Task: estimate the DFT-r2SCAN result for Ga4YLaCa2SiGe3 (Cm, No. 8).
Answer: unit cell volume 538.3 Å³ and number of atoms in the cell 24

Task: estimate the r²SCAN+SOC result for InAl4Sb2P3 (Cm).
Answer: volume of the conventional unit cell (20 atoms) 494.2 Å³

Task: estimate the r²SCAN+rVV10 result for Ba3O2Te (Cmcm, No. 63).
Answer: unit cell volume 708.5 Å³, number of formula units Z 4 and volume per atom 29.52 Å³

Task: estimate the DFT-r2SCAN result for GaIn3BP5 (R3m, No. 160).
Answer: volume of the unit cell (hexagonal axes) 654.5 Å³, number of atoms in the cell 30 and volume per atom 21.82 Å³

Q: What does DFT-PBE give for WHfN2 (P-6m2, No. 187)?
A: The volume of the conventional unit cell (4 atoms) is 44.47 Å³.

Task: estimate the DFT-PBE result for RhCu (P-6m2).
Answer: volume of the conventional unit cell (2 atoms) 26.93 Å³

Task: estimate the DFT (LDA) result for ZrGeO4 (P-4m2, No. 115).
Answer: unit cell volume 61.50 Å³, number of formula units Z 1 and volume per atom 10.25 Å³

Q: What does r²SCAN+rVV10 give for Ni7La2Ca3 (R3m, No. 160)?
A: The volume of the conventional unit cell (hexagonal axes, 36 atoms) is 805.0 Å³ and the volume per atom is 22.36 Å³.

Task: estimate the PET-OMat-S (machine-learned potential) result for Zn2InYSi2N6 (P1, No. 1).
Answer: volume of the unit cell (Z = 1) 149.0 Å³

Q: What does PET-OMat-S (machine-learned potential) give for Pb2La4O (I4/mmm, No. 139)?
A: The cell volume V (Z = 2) is 426.7 Å³ and the volume per atom is 30.48 Å³.

Task: estimate the DFT-PBE result for rock-salt ScAs (Fm-3m, No. 225).
Answer: unit cell volume 165.6 Å³ and number of formula units Z 4

Task: estimate the vdW-DF-C09 result for A-La2O3.
Answer: cell volume V (5 atoms) 80.12 Å³ and volume per atom 16.02 Å³

Task: estimate the DFT-PBEsol result for CSi5 (I-4m2, No. 119).
Answer: volume of the conventional unit cell 196.3 Å³, number of formula units Z 2 and volume per atom 16.36 Å³

Q: What does r²SCAN+rVV10 give for Cu3Au3TiZr2Hf3 (Cmm2, No. 35)?
A: The volume of the unit cell is 422.7 Å³ and the number of atoms in the cell is 24.

Task: estimate the DFT-r2SCAN result for scheelite-type HfGeO4.
Answer: conventional cell volume (Z = 4) 247.9 Å³ and volume per atom 10.33 Å³

Task: estimate the DFT-PBE result for B1 ZrC.
Answer: volume of the conventional unit cell 104.0 Å³ and number of atoms in the cell 8